{"formula": "InSbSTe2", "sg": "C2/m", "xc": "rVV10", "remark": "doubtful: the gap is so narrow that the bands may be inverted", "CBM effective mass [m_e]": 0.26}
{"formula": "MgHgBr2", "sg": "R-3m", "xc": "r2SCAN+rVV10", "CBM effective mass [m_e]": 0.32}
{"formula": "SnHfO4", "sg": "Cmmm", "xc": "r2SCAN+rVV10, without spin-orbit coupling, over all directions", "CBM effective mass [m_e]": 0.37}
{"formula": "ordered MgP0.5As1.5", "sg": "Cmc21", "xc": "r2SCAN meta-GGA", "CBM effective mass [m_e]": 0.48}
{"formula": "BeK4AsP", "sg": "R3m", "xc": "SCAN", "CBM effective mass [m_e]": 0.30}
{"formula": "ordered Sr3As1.5P0.5", "sg": "Cm", "xc": "mTASK", "CBM effective mass [m_e]": 0.43}
{"formula": "Ga2Mo3O12", "sg": "Pbcn", "xc": "r2SCAN meta-GGA", "CBM effective mass [m_e]": 9.00}
{"formula": "Gd3ONSe2", "sg": "C2/m", "xc": "r2SCAN meta-GGA", "CBM effective mass [m_e]": 1.10}
{"formula": "Cu3Er2TlS5", "sg": "Cmcm", "xc": "r2SCAN meta-GGA", "CBM effective mass [m_e]": 1.10}
{"formula": "ThAg2K2S4", "sg": "C2/m", "xc": "r2SCAN+D4+SOC", "CBM effective mass [m_e]": 0.65}
{"formula": "RuSe2", "sg": "P21/m", "xc": "r2SCAN+rVV10", "CBM effective mass [m_e]": 1.20}
{"formula": "NaLiH6PtO6", "sg": "P3", "xc": "r2SCAN+D3(BJ)", "CBM effective mass [m_e]": 1.30}